According to DFT-r2SCAN, Zr4Pd4Li3Ag in Imm2 has a mean separation ⟨d⟩ between lithium and its 10 closest neighbors of 2.859 Å.